At the MACE-MPA-0 (machine-learned potential) level, PZT 50/50 (P4/mmm, No. 123) shows a unit-cell volume of 137.0 Å³ and a number of atoms in the cell of 10.
At the PBEsol level, HfNbAs4 (Cm, No. 8) shows a unit cell volume (Z = 2) of 221.3 Å³ and a volume per atom of 18.44 Å³.